DFT results

RuNiLaGe2 (No. 119) was studied in DFT-r2SCAN, where its density of states within about 0.2 eV of the Fermi level equals 0.522 states/eV per atom.
Within DFT-r2SCAN, Tc3MnO8 (No. 12) is found to have a density of 6.24 g/cm³, an energy above competing phases of 4 meV/atom, a cohesive energy of 5.46 eV/atom and a states at Fermi level of 0.16 per eV per atom.